Computed values

Q: What does DFT (r2SCAN) give for Ti2NbRu3 in P4/mmm?
A: The cell volume V is 89.25 Å³ and the number of atoms in the cell is 6.

Task: estimate the PET-OMat-S (machine-learned potential) result for AuAs3 in P4/mmm.
Answer: cell volume V (4 atoms) 81.19 Å³

Task: estimate the vdW-DF3-opt2 result for HfZn3 in P4/mmm.
Answer: cell volume V (Z = 1) 62.73 Å³ and volume per atom 15.68 Å³

Task: estimate the hybrid DFT (HSE06) result for Cs2AuBr in R3m.
Answer: cell volume V (hexagonal axes, 12 atoms) 603.0 Å³ and volume per atom 50.25 Å³

Task: estimate the r²SCAN-L result for Ca2CuIn in P4/mmm.
Answer: cell volume V 100.6 Å³, number of formula units Z 1 and volume per atom 25.15 Å³

Task: estimate the DFT-PBE result for ScCo3P2 in P6/mmm.
Answer: cell volume V (6 atoms) 74.56 Å³ and volume per atom 12.43 Å³

Task: estimate the r²SCAN+rVV10 result for Ca2Sb2S5 in P21/c.
Answer: cell volume V (36 atoms) 904.0 Å³ and volume per atom 25.11 Å³

Q: What does DFT-PBEsol give for BeZn2SeTe2 in P3m1?
A: The cell volume V is 144.4 Å³, the number of atoms in the cell is 6 and the volume per atom is 24.06 Å³.

Task: estimate the DFT (r2SCAN) result for Zr4NiZn3 in P4/mmm.
Answer: cell volume V (8 atoms) 142.6 Å³ and volume per atom 17.82 Å³

Q: What does DFT (r2SCAN) give for CrH3 in Pm-3m (remark: doubtful)?
A: The cell volume V is 21.37 Å³ and the number of formula units Z is 1.

Q: What does DFT-PBEsol give for LaSc3O6 in R-3?
A: The cell volume V (hexagonal axes) is 413.6 Å³, the number of formula units Z is 3 and the volume per atom is 13.79 Å³.

Q: What does MACE-MPA-0 (machine-learned potential) give for ZrSi2O6 in C222?
A: The cell volume V is 315.0 Å³ and the number of atoms in the cell is 18.

Q: What does DFT (r2SCAN) give for LaIrPtGe2 in P4/nmm?
A: The cell volume V (Z = 2) is 189.8 Å³ and the volume per atom is 18.98 Å³.

Q: What does DFT (r2SCAN) give for Y3CoIr2Sn3 in P-62m?
A: The cell volume V is 184.0 Å³ and the number of formula units Z is 1.

Q: What does PBE+D3(BJ) give for β-antimony(III) telluride?
A: The cell volume V (20 atoms) is 616.8 Å³.

Task: estimate the PET-OMAD-S (machine-learned potential) result for Zn3Hg4STe6 in R3m.
Answer: cell volume V (hexagonal axes) 1277 Å³ and number of atoms in the cell 42

Task: estimate the PET-OMat-S (machine-learned potential) result for MnNiAs in Pmm2.
Answer: cell volume V (Z = 2) 79.73 Å³

Task: estimate the DFT (LDA) result for HfPdAgGa in F-43m.
Answer: cell volume V (16 atoms) 255.8 Å³

Task: estimate the DFT (r2SCAN) result for U3N5 in C2/c.
Answer: cell volume V 1827 Å³, number of atoms in the cell 128 and volume per atom 14.27 Å³

Task: estimate the DFT-PBEsol result for In3P2As in Cm.
Answer: cell volume V (Z = 4) 630.8 Å³ and volume per atom 26.28 Å³

Q: What does revTPSS give for K2Mn(SO4)2·2H2O in P-1?
A: The cell volume V is 468.9 Å³ and the number of formula units Z is 2.

Q: What does B3LYP give for vacancy-ordered double perovskite Rb2TeBr6 in Fm-3m?
A: The cell volume V (36 atoms) is 1429 Å³ and the volume per atom is 39.69 Å³.

Task: estimate the DFT-PBEsol result for Nb3VAu2 in P1.
Answer: cell volume V 98.87 Å³ and number of formula units Z 1

Task: estimate the r²SCAN+rVV10 result for GeSiAsP in R3m.
Answer: cell volume V (hexagonal axes) 268.1 Å³ and number of formula units Z 3

Task: estimate the PET-MAD-S 1.6 (machine-learned potential) result for BeZn4S4Te in R3m.
Answer: cell volume V (hexagonal axes) 605.5 Å³, number of formula units Z 3 and volume per atom 20.18 Å³

Q: What does r²SCAN+U+rVV10 give for Cs2CoAuI6 in Fmmm?
A: The cell volume V is 1565 Å³ and the number of formula units Z is 4.

Task: estimate the r²SCAN+SOC result for HfYB4 in Pmmm.
Answer: cell volume V 65.69 Å³, number of formula units Z 1 and volume per atom 10.95 Å³

Q: What does CHGNet 0.3.0 (machine-learned potential) give for gold?
A: The cell volume V (4 atoms) is 72.60 Å³.

Task: estimate the DFT (r2SCAN) result for ordered Sr0.8Ca0.2S in I4/mmm.
Answer: cell volume V 535.0 Å³, number of atoms in the cell 20 and volume per atom 26.75 Å³

Task: estimate the DFT-PBEsol result for MgTi2Zn in P4mm.
Answer: cell volume V (4 atoms) 67.42 Å³

Q: What does DFT-PBEsol give for CsCl-type CsBr in Pm-3m?
A: The cell volume V (2 atoms) is 76.59 Å³.

Task: estimate the DFT (r2SCAN) result for Y3TaO7 in Cmcm.
Answer: cell volume V (44 atoms) 576.8 Å³